DFT results

tetragonal Ag4BaMg2 in I4/mmm by TM -> unit cell volume (14 atoms) 303.9 Å³, volume per atom 21.71 Å³
hcp Ru by vdW-DF-cx -> unit cell volume 26.79 Å³, number of atoms in the cell 2, volume per atom 13.40 Å³
cubic MgMoO6RaSr in F-43m by HSE06 hybrid DFT -> unit cell volume (Z = 4) 522.2 Å³, volume per atom 13.05 Å³
tetragonal IrRe3 in I4/mmm by r2SCAN meta-GGA -> unit cell volume 116.4 Å³, number of formula units Z 2, volume per atom 14.55 Å³
C15 Cr2Nb in Fd-3m by r²SCAN+rVV10 -> unit cell volume 328.3 Å³, number of atoms in the cell 24
hexagonal GaMnO3 in P63/mmc by HSE06 hybrid DFT -> unit cell volume (Z = 2) 104.3 Å³
rhombohedral Bi in R-3m by PET-MAD-S 1.6 (machine-learned potential) -> unit cell volume (hexagonal axes, 6 atoms) 220.8 Å³, volume per atom 36.80 Å³
Cu2Mg Laves phase by PET-MAD (a learned potential that was trained on r²SCAN), at its own relaxed structure and not DFT's -> unit cell volume 336.7 Å³, number of atoms in the cell 24, volume per atom 14.03 Å³
orthorhombic AlCNb3 in Cmcm by r2SCAN meta-GGA -> unit cell volume 301.0 Å³, number of formula units Z 4, volume per atom 15.05 Å³
monoclinic GaHf2N in Cm by r2SCAN meta-GGA -> unit cell volume (8 atoms) 123.4 Å³
K2NiF4-type Ba2O4Zr by r2SCAN meta-GGA -> unit cell volume 237.3 Å³, number of atoms in the cell 14
CsLi2Bi in Pmmn by HSEsol -> unit cell volume (8 atoms) 258.7 Å³
monoclinic Ag2InSn4 in C2/m by PET-OMat-S (machine-learned potential) -> unit cell volume 363.1 Å³, number of atoms in the cell 14
FeGa4 in Im-3m by DFT (PBE) (remark: doubtful) -> unit cell volume 172.0 Å³, number of formula units Z 2
tetragonal BiCa4N2SbZn2 in I4/mmm by r2SCAN meta-GGA -> unit cell volume 408.5 Å³, number of atoms in the cell 20
tetragonal NbTa2Te2 in I4/mmm by r²SCAN+rVV10 -> unit cell volume (10 atoms) 224.5 Å³
TiMo in Cmme by DFT-LDA -> unit cell volume 122.9 Å³, number of atoms in the cell 8
rhombohedral BiCsF6Rb2 in R3 by PBEsol+D3 -> unit cell volume (hexagonal axes, Z = 3) 643.7 Å³
monoclinic GeIn2O7Si in Cm by DFT (PBE) -> unit cell volume 284.3 Å³, number of atoms in the cell 22
tetragonal GeS2SiZr2 in P-4m2 by PET-OMat-S (machine-learned potential) -> unit cell volume 105.1 Å³, number of atoms in the cell 6
orthorhombic AsBiGa2Sn4 in Aem2 by PET-OMat-S (machine-learned potential) -> unit cell volume (Z = 4) 1052 Å³
rock-salt TiN in Fm-3m by DFT (PBEsol) -> unit cell volume (Z = 4) 74.30 Å³, volume per atom 9.287 Å³
CaInBr3 in Cmcm by r2SCAN meta-GGA -> unit cell volume (Z = 4) 656.4 Å³
LiAlHO in Cm by r²SCAN+rVV10 -> unit cell volume 1319 Å³, number of atoms in the cell 144
Cu2Sb in P4/nmm by vdW-DF3-opt2 -> unit cell volume (Z = 2) 98.16 Å³, volume per atom 16.36 Å³
rhombohedral GeS4Sn3 in R3 by HSEsol -> unit cell volume (hexagonal axes) 4391 Å³, number of formula units Z 24
orthorhombic Al2Bi2Ga2O9 in Pbam by HSEsol -> unit cell volume 362.7 Å³, number of formula units Z 2
orthorhombic AsAu in Cmcm by DFT-LDA -> unit cell volume (Z = 4) 167.1 Å³, volume per atom 20.89 Å³
hexagonal B16WZr7 in P6/mmm by r2SCAN meta-GGA -> unit cell volume (Z = 1) 241.0 Å³
L11 CuNi by EAM (force field) -> unit cell volume (hexagonal axes) 68.44 Å³, number of atoms in the cell 6
monoclinic FeNi10Pt in C2/m by DFT (PBEsol) -> unit cell volume (24 atoms) 262.1 Å³, volume per atom 10.92 Å³
orthorhombic C2GeNb6Sn in Amm2 by PET-OMat-S (machine-learned potential) -> unit cell volume (20 atoms) 315.2 Å³, volume per atom 15.76 Å³